DFT results

InGa5As6 (indium gallium arsenide) (P31m)
functional: GFN1-xTB (tight binding)
volume of the unit cell (Z = 1): 289.7 Å³
volume per atom: 24.14 Å³

In4AlSb3As2 (Imm2)
functional: SevenNet-0 (machine-learned potential)
unit-cell volume: 649.4 Å³
number of formula units Z: 2